Simulation summary

vdW-DF-cx predicts that Cd$_{2}$HgBe$_{2}$Te$_{5}$ (space group R3m) has a mean electron mass of 0.08 electron masses.
HSE predicts that C$_{6}$H$_{18}$Cr$_{2}$N$_{12}$ (space group R-3) (uniaxial [1-100] strain of -0.8%) has a mean electron mass of 3.09 electron masses.